DFT results

With r²SCAN, we obtain for dimolybdenum carbide (Pnnm) a superconducting temperature at other mu star (0.10) of 10 K and a superconducting temperature at other mu star (0.16) of 5.8 K.

With r²SCAN, we obtain for InTi3Se6 (indium titanium selenide) (R-3) a superconducting temperature at other mu star (0.10) of 0.26 K and a superconducting temperature at other mu star (0.16) of 0.00 K.

With r²SCAN, we obtain for CaAuBi intermetallic (F-43m) a superconducting temperature at other mu star (0.10) of 0.00 K and a superconducting temperature at other mu star (0.16) of 0.00 K.

With r²SCAN, we obtain for As1 P3 Sc4 (Cmmm) a superconducting temperature at other mu star (0.10) of 0.00 K and a superconducting temperature at other mu star (0.16) of 0.00 K.

Calculations on Ti3Mn2Pt (P4/mmm) with PBEsol + SOC yield a superconducting temperature at other mu star (0.10) of 0.00 K and a superconducting temperature at other mu star (0.16) of 0.00 K.

With r²SCAN, we obtain for Ba3Pd2Zn2 intermetallic (Immm) a superconducting temperature at other mu star (0.10) of 0.89 K and a superconducting temperature at other mu star (0.16) of 0.25 K.

Calculations on YNiGe (yttrium nickel germanide) (Pnma) with r²SCAN yield a superconducting temperature at other mu star (0.10) of 1.0 K and a superconducting temperature at other mu star (0.16) of 0.18 K.